Simulation summary

When monoclinic Cd₅MgSe₃Te₃ in #6 is calculated with SevenNet-0 (machine-learned potential) (remark: without LO-TO splitting), the maximum zone-center phonon frequency (no LO-TO splitting) is 232 cm⁻¹. When rhombohedral RhAuS₂ in #166 is calculated with r²SCAN (remark: without LO-TO splitting), the maximum zone-center phonon frequency (no LO-TO splitting) is 440 cm⁻¹. When tetragonal Cu₂NiFe in #99 is calculated with r²SCAN (remark: without LO-TO splitting), the maximum zone-center phonon frequency (no LO-TO splitting) is 283 cm⁻¹. We ran r²SCAN on BaCaGa4O8 in Imm2 (remark: without LO-TO splitting) and found that its maximum zone-center phonon frequency (no LO-TO splitting) is 781 cm⁻¹.